First-principles data

Task: estimate the r2SCAN result for Ta3VFe2 (P4/mmm).
Answer: Ta 5d projected DOS at the Fermi level (states/eV per Ta atom) 0.45, V 3d projected DOS at the Fermi level (states/eV per V atom) 0.66 and Fe 3d projected DOS at the Fermi level (states/eV per Fe atom) 0.44

Task: estimate the r2SCAN result for Ca4Al5Si6 (Cmc21).
Answer: mean Bader atomic volume of calcium 13.9 Å^3, mean Bader atomic volume of aluminum 10.1 Å^3 and mean Bader atomic volume of silicon 34.5 Å^3

Q: What does MACE-MPA-0 (machine-learned potential) give for AlPOS3 (P1)?
A: The lowest optical phonon frequency at Γ (imaginary shown as negative) is 77.53 cm^-1.

Task: estimate the r²SCAN + spin-orbit coupling result for electrons in Ga7Se10 (R32).
Answer: thermoelectric power (TEP) at 600 K with doping of 1e+18 per cubic centimetre -683 μV K⁻¹, thermoelectric power (TEP) at 600 K with doping of 1e+19 per cubic centimetre -486 μV K⁻¹, thermoelectric power (TEP) at 600 K with doping of 1e+20 per cubic centimetre -292 μV K⁻¹ and thermoelectric power (TEP) at 600 K with doping of 1e+21 per cubic centimetre -107 μV K⁻¹